formula  symmetry  system  theory  remark  result
ordered SrSe<sub>0.75</sub>S<sub>0.25</sub>  P4/mmm  -  r2SCAN + spin-orbit coupling  -  E<sub>g</sub> (r2SCAN+SOC) 2.53 eV
Al<sub>2</sub>RuSc  P2<sub>1</sub>/m  -  r²SCAN  -  absorption cross section per unit volume of a small sphere in water from 400 to 700 nm 14 μm²/μm³; absorption cross section per unit volume of a small sphere in water from 700 to 1350 nm 4.7 μm²/μm³
PdRhLaSb<sub>2</sub>  P4/nmm  -  HSE06  -  calculated band-gap energy (incl. SOC) 0.00 eV
InIrBr6  C2  -  r2SCAN+rVV10  -  average volume of indium atoms by Bader partitioning 15.4 Å3; average volume of iridium atoms by Bader partitioning 16.2 Å3; average volume of bromine atoms by Bader partitioning 32.9 Å3
Ba<sub>2</sub>NaSbO  P4/mmm  -  MACE-MPA-0 (machine-learned potential)  without LO-TO splitting  ω<sub>max</sub>(Γ) 208 cm^-1
Ti6CO2  Pnnm  neutral C interstitial, 36-atom cell  r²SCAN  doubtful: a label or description may not fit the structure that was computed  maximum displacement of a host atom from its unrelaxed position 2.933 Å
orthorhombic MgGeN2  Pna21  V substituting for Mg, 1 in 8  DSH  -  calculated E<sub>LUMO</sub> − E<sub>HOMO</sub> 2.618 eV; cell spin magnetic moment 3 Bohr magnetons; largest single-site spin moment (m<sub>max</sub>) 2.616 Bohr magnetons
BiAc<sub>2</sub>LiO<sub>6</sub>  P2<sub>1</sub>/c  -  r²SCAN  -  modulus of the bismuth nuclear quadrupole coupling e²Qq/h 36.9 MHz; highest-frequency Bi NQR line 5.69 MHz; EFG V<sub>zz</sub> (Ac) -25.0 ×10²¹ V/m²; electric field gradient asymmetry η at the actinium nucleus 0.40